r2SCAN meta-GGA predicts that Ga$_{9}$Mg$_{2}$Y [#123] has an E$_{form}$ of -0.19 eV atom⁻¹.
r2SCAN meta-GGA gives Au$_{3}$PtSc$_{4}$ [#47] an elastic constant C$_{44}$ of 29.0 GPa, an elastic constant C$_{55}$ of 53.8 GPa and an elastic constant C$_{66}$ of 53.2 GPa.
r2SCAN meta-GGA predicts that Au$_{3}$Ga$_{2}$Zn [#59] has a R(450 nm) of 69 %, a R(550 nm) of 71 %, a R(633 nm) of 68 % and a R(650 nm) of 68 %.
r2SCAN with HSE06 band edges gives Mo on Ta's site in BaTaF7 [Pa-3] (remark: Its formation energy is below zero at every Fermi level, so either the crystal takes up this defect in bulk, or a competing phase that would limit it isn't listed) a charge-state transition level (0/1+) referenced to the VBM of 4.08 eV, a charge-state transition level (0/1+) under the CBM of 3.98 eV, a charge-state transition level (1−/0) referenced to the VBM of 5.34 eV and a charge-state transition level (1−/0) under the CBM of 2.72 eV.
HSE06 hybrid DFT predicts that Al$_{2}$BeN$_{4}$Si [#121] (temperature: 300) has a lattice thermal conductivity along the c axis at 300 K (BTE, HSE06) of 126.75 W/(m·K).
r2SCAN meta-GGA gives Pd$_{8}$TaTi$_{2}$ [#12] a CIELAB lightness L* of 79, a CIELAB red-green coordinate a* of 0.00, a CIELAB yellow-blue coordinate b* of 1 and a CIELAB chroma C* of 1.
r2SCAN meta-GGA predicts that Li2O [Fm-3m] has a c$_{v}$ at 298 K of 1.72 J/(g K).
r2SCAN meta-GGA predicts that the V$_{2}$C/ZnO(10-10) interface has an interfacial energy γ of 1.69 J m-2.
r2SCAN meta-GGA gives TaVW [#74] a magnitude of the V quadrupole coupling constant of 2.97 MHz, a maximum vanadium nuclear quadrupole resonance (NQR) frequency of 0.630 MHz, an EFG tensor eigenvalue V$_{zz}$ for W of 6.66 ×10²¹ V/m² and a η$_{Q}$(W) of 0.76.
HSE06 hybrid DFT predicts that C$_{3}$W$_{2}$Zr$_{2}$ [#166] has a near-Fermi-level density of states (DOS, window half-width ≈ 0.2 eV) of 0.277 states/eV per atom.
DFT (PBEsol) gives rhombohedral ErPdO$_2$ [R$\bar{3}$m] a computed bandgap energy of 0.00 eV.
r2SCAN+rVV10 gives a-Al$_{30.2}$Si$_{12.9}$O$_{28.4}$N$_{28.4}$ (remark: a learned potential made the glass) a specific heat capacity in the harmonic approximation at 500 K of 0.993 J/(g K) and a specific heat capacity in the harmonic approximation at 600 K of 1.05 J/(g K).
r2SCAN meta-GGA predicts that a (110) slab of Ag$_{4}$RuY$_{5}$ [#123] (9.9 Å thick film) has an average nearest-neighbor distance ⟨d$_{NN}$⟩ of 2.948 Å, a z$_{max}$ − z$_{min}$ of the slab's atomic positions of 7.910 Å and a minimum distance between any two atoms of 2.731 Å.
HSE06 hybrid DFT gives a C atom occupying a N lattice site in GaNO$_{2}$Zn$_{2}$ [#36] a charge-state transition level (0/1+) referenced to the VBM of 0.65 eV, a charge-state transition level (0/1+) under the CBM of 1.99 eV, a charge-state transition level (1−/0) referenced to the VBM of 1.76 eV and a charge-state transition level (1−/0) under the CBM of 0.87 eV.
DFT (PBEsol) predicts that As$_{2}$Lu$_{6}$PSb$_{3}$ [#12] has a compression modulus of 78 GPa.
r2SCAN+D3(BJ) predicts that MgY2Te4 [R-3m] has an E$_{form}$ of -1.44 eV atom⁻¹.
r2SCAN+rVV10 with HSE06 band edges gives a film of trigonal La$_{2}$O$_{3}$(01-11) on monoclinic ZrSe$_{3}$(001) a valence band offset of La$_{2}$O$_{3}$ with respect to ZrSe$_{3}$ of -0.40 eV and a conduction band offset of La$_{2}$O$_{3}$ with respect to ZrSe$_{3}$ of 3.92 eV.
r2SCAN meta-GGA gives the 237Np nuclear gamma resonance (NGR) spectrum of Br$_{9}$Cs$_{3}$Li$_{2}$Np [#164] a neptunium isomer shift referenced to NpAl$_{2}$ of -2 mm/s.
r2SCAN+D3(BJ) gives S$_{4}$TiZr [#10] a mean atomic volume of 20.8 Å^3/atom.
r2SCAN+rVV10 predicts that tribarium diantimonide (Ba$_{3}$Sb$_{2}$) [#164] has an elastic constant C$_{11}$ of 50.1 GPa, an elastic constant C$_{12}$ of 26.0 GPa, an elastic constant C$_{13}$ of 18.0 GPa, an elastic constant C$_{33}$ of 40.4 GPa, an elastic constant C$_{44}$ of 16.0 GPa and an elastic constant C$_{14}$ of -3.2 GPa.
HSE06 hybrid DFT predicts that PuRb$_{2}$Se$_{3}$ [#12] has a computed direct gap E$_{g}$^dir of 1.32 eV.
r2SCAN with hybrid band edges gives the a-Si$_{0.7}$Al$_{0.3}$O$_{1.13}$N$_{0.48}$/GaN interface (remark: a learned potential made the glass) a hole barrier height of 0.473 eV.
r2SCAN meta-GGA gives Sc4HfAg3 [P4/mmm] a volume-specific absorption cross-section σ$_{abs}$/V of a small sphere in H₂O (400–700 nm) of 25 μm²/μm³ and a volume-specific absorption cross-section σ$_{abs}$/V of a small sphere in H₂O (700–1350 nm) of 7.3 μm²/μm³.
DFT (PBEsol) predicts that Cl$_{3}$InLi$_{2}$ [#115] (external pressure of 4 GPa) has a computed minimum vertical band gap of 3.108 eV.
r2SCAN meta-GGA predicts that Cu$_{2}$LuO$_{4}$ [#88] has a total magnetic moment per atom of 0.00 Bohr magnetons per atom.
HSEsol gives a (10-10) slab of MAX-phase CGaTi$_{2}$ (7.9 Å thick film) (remark: doubtful) a near-Fermi-level density of states (DOS, window half-width ≈ 0.2 eV) of 0.439 states/eV per atom.
r2SCAN with spin–orbit coupling gives mobile electrons in B1 holmium phosphide (remark: The undoped crystal's own electrons and holes change the coefficient by 10 μV/K or more up to 10²⁰ per cm³ at 300 K, up to 10²⁰ at 600 K and up to 10²¹ at 900 K, and the second set's often at heavier doping and lower temperature too. Those values hang on the overlap, and on giving electrons and holes the same relaxation time. r2SCAN can close a real gap. In the DFT code and without spin-orbit coupling, HSE06 gives these bands no gap) a Seebeck coefficient (1e+18 cm⁻³ doping, 900 K) of -13 μV K⁻¹, a Seebeck coefficient (1e+19 cm⁻³ doping, 900 K) of -13 μV K⁻¹, a Seebeck coefficient (1e+20 cm⁻³ doping, 900 K) of -17 μV K⁻¹ and a Seebeck coefficient (1e+21 cm⁻³ doping, 900 K) of -37 μV K⁻¹.
r2SCAN meta-GGA predicts that La$_{5}$NiSn$_{2}$ [#55] has a partial DOS of La 5d states at E$_{F}$ per eV and La atom of 0.73, a partial DOS of La 4f states at E$_{F}$ per eV and La atom of 0.056, a partial DOS of Ni 3d states at E$_{F}$ per eV and Ni atom of 0.27, a partial DOS of Sn 5s states at E$_{F}$ per eV and Sn atom of 0.005 and a partial DOS of Sn 5p states at E$_{F}$ per eV and Sn atom of 0.19.
MACE-MPA-0 (machine-learned potential) gives MgSc6Cu5 [Cmmm] an E$_{form}$ of -0.21 eV atom⁻¹.
r2SCAN meta-GGA predicts that CsF$_{6}$HgK$_{2}$ [#14] has a hole eff. mass (b direction) of 26 m_0.
r2SCAN meta-GGA predicts that Ga$_{2}$Pd [#64] has a resistivity–mean free path product along the worst axis of 18.0 ×10⁻¹⁶ Ω m².
r2SCAN meta-GGA predicts that BaPd$_{2}$SbSn [#129] has a Fermi-level DOS including spin-orbit effects of 0.52 per eV per atom.